Simulation summary

When the lutetium lanthanum carbide LuLaC<sub>2</sub> (space group R-3m, #166) (cell parameters taken from LuLaO<sub>2</sub>) is calculated with MS0 (remark: doubtful), the Fermi-surface average of v<sub>F</sub> is 2.633 10⁵ m/s.

When the yttrium rhodium carbide YRhC<sub>2</sub> (space group Amm2, #38) is calculated with SCAN+rVV10 (remark: doubtful), the Fermi-surface average of v<sub>F</sub> is 3.689 10⁵ m/s.

We ran HSE06 on the strontium cobalt germanide Sr<sub>2</sub>CoGe (space group R3m, #160) (+2% [0001] uniaxial strain, lateral dimensions fixed) (remark: doubtful) and found that its Fermi-surface average of v<sub>F</sub> is 3.736 10⁵ m/s.